[HSE] tetragonal PbTlRh2Ca [No. 107], pressure: 5 GPa: lowest optical-branch frequency at the BZ center (negative for an imaginary mode) = 53.75 1/cm
[r²SCAN] BaSrMgB2S6 [Cm], -2% biaxial strain in the (100) plane: lowest optical-branch frequency at the BZ center (negative for an imaginary mode) = -51.76 1/cm, ε_∞ (isotropic average) = 4.747, long-wavelength refractive index n_∞ averaged over polarisation directions = 2.179
[HSE] La3In2 [Immm], -2.4% biaxial strain in the (010) plane: lowest optical-branch frequency at the BZ center (negative for an imaginary mode) = -25.11 1/cm
[HSE] rhombohedral Nb4Hf [No. 166]: lowest optical-branch frequency at the BZ center (negative for an imaginary mode) = 82.97 1/cm
[r²SCAN] trigonal PtRbO6Cl [No. 149], uniaxial strain ε = -1% along [0001]: lowest optical-branch frequency at the BZ center (negative for an imaginary mode) = 70.30 1/cm, ε_∞ (isotropic average) = 4.263, long-wavelength refractive index n_∞ averaged over polarisation directions = 2.065, birefringence n_∥ − n_⊥ relative to the optic axis = -0.671
[GGA-PBEsol] tetragonal Zn3Ti2Hf [No. 123]: lowest optical-branch frequency at the BZ center (negative for an imaginary mode) = 100.2 1/cm
[r²SCAN+D3(BJ)] monoclinic TeBr3 [No. 8], pressure: 1.5 GPa: lowest optical-branch frequency at the BZ center (negative for an imaginary mode) = 38.48 1/cm
[HSE] tetragonal Fe2C [No. 140] (remark: doubtful): lowest optical-branch frequency at the BZ center (negative for an imaginary mode) = -406.8 1/cm
[GGA-PBEsol] cubic ZnIrBa2O6 [No. 225], (001)-plane biaxial strain: +2% (remark: not the ground state): lowest optical-branch frequency at the BZ center (negative for an imaginary mode) = 73.31 1/cm
[HSE] Ca2Au2PAs [P3m1], at 4 GPa: lowest optical-branch frequency at the BZ center (negative for an imaginary mode) = 24.95 1/cm
[r²SCAN] tetragonal Mg4CdSSe4 [No. 119]: lowest optical-branch frequency at the BZ center (negative for an imaginary mode) = 43.71 1/cm, ε_∞ (isotropic average) = 4.513, long-wavelength refractive index n_∞ averaged over polarisation directions = 2.124, birefringence n_∥ − n_⊥ relative to the optic axis = -0.012
[GGA-PBEsol] In3AlP4 [P3m1]: lowest optical-branch frequency at the BZ center (negative for an imaginary mode) = 44.73 1/cm, lattice thermal conductivity (κ_xx + κ_yy + κ_zz)/3 at room temperature = 31.73 W/mK, κ_lat ⊥ c at room temperature = 35.08 W/mK, c-axis κ_lat at room temperature = 25.04 W/mK, orientation-averaged phonon thermal conductivity at room temperature for isotopically pure material = 31.85 W/mK
[GGA-PBEsol] Gd2S3-type Sc2O3 [No. 62]: lowest optical-branch frequency at the BZ center (negative for an imaginary mode) = 94.76 1/cm, ε_∞ (isotropic average) = 5.686, long-wavelength refractive index n_∞ averaged over polarisation directions = 2.385; vs experimental value: Sc2O3 (Ia-3): electronic permittivity 4 (square of refractive index), refractive index 1.88 (at 550 nm)
[GGA-PBEsol] rhombohedral Al4CdP4Se [No. 160]: lowest optical-branch frequency at the BZ center (negative for an imaginary mode) = 39.04 1/cm, ε_∞ (isotropic average) = 8.209, long-wavelength refractive index n_∞ averaged over polarisation directions = 2.865, birefringence n_∥ − n_⊥ relative to the optic axis = 0.070
[AM05] PdPt2Sb2 [R-3m]: lowest optical-branch frequency at the BZ center (negative for an imaginary mode) = 73.30 1/cm
[GGA-PBEsol] monoclinic Ge4S2SeTe [No. 8], pressure: 1.5 GPa: lowest optical-branch frequency at the BZ center (negative for an imaginary mode) = 59.11 1/cm
[rVV10] Mn3FeCo4 [P4/mmm]: lowest optical-branch frequency at the BZ center (negative for an imaginary mode) = 110.0 1/cm
[HSE03] B2 AlRh [No. 221], (110)-plane biaxial strain: -2%: lowest optical-branch frequency at the BZ center (negative for an imaginary mode) = 273.6 1/cm
[GGA-PBEsol] orthorhombic Ca3GeF2 [No. 63], same cell size and shape as Ca3SnF2: lowest optical-branch frequency at the BZ center (negative for an imaginary mode) = 48.66 1/cm
[PET-OMAD-S (machine-learned potential)] cubic AuGeSb [No. 198]: lowest optical-branch frequency at the BZ center (negative for an imaginary mode) = 53.48 1/cm
[HISS+SOC] trigonal AgBa2 [No. 164]: lowest optical-branch frequency at the BZ center (negative for an imaginary mode) = 52.39 1/cm
[r²SCAN] rhombohedral In2Hf2N [No. 166], pressure: 12 GPa: lowest optical-branch frequency at the BZ center (negative for an imaginary mode) = 59.02 1/cm
[r²SCAN] monoclinic Al2Ag2SSe3 [No. 5], uniaxial strain ε = +2.4% along [100]: lowest optical-branch frequency at the BZ center (negative for an imaginary mode) = 29.01 1/cm, ε_∞ (isotropic average) = 5.903, long-wavelength refractive index n_∞ averaged over polarisation directions = 2.430
[SevenNet-0 (machine-learned potential)] Mg5S4Te [I-4m2], +2.25% biaxial strain in the (001) plane, other dimensions held: lowest optical-branch frequency at the BZ center (negative for an imaginary mode) = 57.38 1/cm
[MACE-MPA-0 (machine-learned potential)] monoclinic AgSeO3 [No. 11], +4.5% biaxial strain in (001), no Poisson relaxation: lowest optical-branch frequency at the BZ center (negative for an imaginary mode) = -324.7 1/cm
[GGA-PBEsol] orthorhombic SrBa2O3 [No. 63], pressure: 3 GPa: lowest optical-branch frequency at the BZ center (negative for an imaginary mode) = 93.69 1/cm, ε_∞ (isotropic average) = 4.557, long-wavelength refractive index n_∞ averaged over polarisation directions = 2.135
[GGA-PBEsol] TlNaCu2Se2 [P-3m1]: lowest optical-branch frequency at the BZ center (negative for an imaginary mode) = 42.84 1/cm
[HSE] Y2Sc2AlN5 [R3m], +1% uniaxial strain along [1-100]: lowest optical-branch frequency at the BZ center (negative for an imaginary mode) = 103.7 1/cm
[GGA-PBEsol] cubic OsTaLiSi [No. 216]: lowest optical-branch frequency at the BZ center (negative for an imaginary mode) = 190.8 1/cm, ε_∞ (isotropic average) = 20.76, lattice thermal conductivity (κ_xx + κ_yy + κ_zz)/3 at room temperature = 27.55 W/mK, orientation-averaged phonon thermal conductivity at room temperature for isotopically pure material = 27.92 W/mK, long-wavelength refractive index n_∞ averaged over polarisation directions = 4.556, birefringence n_∥ − n_⊥ relative to the optic axis = 0.000
[GGA-PBEsol] monoclinic Li2B2STe2Se [No. 5]: lowest optical-branch frequency at the BZ center (negative for an imaginary mode) = 83.81 1/cm, ε_∞ (isotropic average) = 7.333, long-wavelength refractive index n_∞ averaged over polarisation directions = 2.708
[DFT-LDA] cubic Ti3Ge [No. 223]: lowest optical-branch frequency at the BZ center (negative for an imaginary mode) = 136.6 1/cm
[MACE-MPA-0 (machine-learned potential)] δ-Ni2Al3, strained +0.75% in shear between [0001] and [11-20]: lowest optical-branch frequency at the BZ center (negative for an imaginary mode) = 180.8 1/cm